{"compound": "La2CoN", "space_group": "Immm", "method": "r2SCAN+rVV10", "remark": "metallic, and in good metals electrons carry most of the heat", "bulk over shear modulus": 2.46, "longitudinal sound speed [km/s]": 3.72, "transverse sound speed [km/s]": 1.91, "mean sound speed [km/s]": 2.14, "Debye temperature [K]": 221, "minimum lattice thermal conductivity [W/(m K)]": 0.51}
{"compound": "CsAu2AsS4", "space_group": "I222", "method": "r2SCAN+rVV10", "electrons per atom (filled shells, Cs 5p)": 6.0, "band centre from the valence band top (filled shells, Cs 5p) [eV]": -7.66, "electrons per atom (filled shells, Au 5d)": 9.6, "band centre from the valence band top (filled shells, Au 5d) [eV]": -3.02, "electrons per atom (filled shells, As 4s)": 1.4, "band centre from the valence band top (filled shells, As 4s) [eV]": -13.14}
{"compound": "Cs4RhO4", "space_group": "I4/m", "system": "(100) surface, 8.6 Å film", "method": "WC", "remark": "not the ground state", "largest spin moment on one atom [μB]": 1.498}
{"compound": "orthorhombic Al6CuRu5", "space_group": "Immm", "method": "r²SCAN", "plasma frequency [eV]": 4.07, "rms Fermi velocity [×10⁵ m/s]": 4.68, "resistivity times mean free path [×10⁻¹⁶ Ω m²]": 15.4, "lowest plasma frequency [eV]": 3.08, "highest plasma frequency [eV]": 4.69, "resistivity times mean free path along best axis [×10⁻¹⁶ Ω m²]": 12.9}
{"compound": "trigonal Ga2GeNi9", "space_group": "P-3m1", "method": "HISS", "net magnetic moment [μB per atom]": 0.33}
{"compound": "monoclinic ordered AuGaSe1.5S0.5", "space_group": "C2", "system": "evaluated at temperature T = 600 K", "method": "r²SCAN", "frequency below which heat is carried in 100 nm grains (50%) [cm-1]": 23, "frequency below which heat is carried in 100 nm grains (90%) [cm-1]": 110}
{"compound": "tetragonal YSi2(001) with an orthorhombic Ru5Si3(010) overlayer", "method": "r2SCAN+rVV10", "work of separation [J/m²]": 3.97, "shortest distance across [Å]": 2.25, "contact potential [eV]": 0.164}
{"compound": "tetragonal RuO2(100) with a tetragonal ZrO2(100) (distorted by relaxation) overlayer", "method": "r2SCAN+rVV10", "remark": "an idealized interface; this method failed its lab check", "inverse interface capacitance with frozen ions [m²/F]": 3.1, "added equivalent oxide thickness with frozen ions [Å]": 1.1}